Calculations on Mg5Be3B12 (P2/m) with DFT-PBE yield a net magnetic moment of 0.00 μB per formula unit.
With DFT-HSE06, we obtain for NaHgP (P63/mmc) a net magnetic moment of 0.00 μB per formula unit.